DFT results

crystal, symmetry, functional, frequency of the lowest Γ-point optical mode (negative values denote imaginary frequencies) [cm-1]
Rb2PbSe2O8, "R-3m, no. 166", MACE-MPA-0 (machine-learned potential), 16.88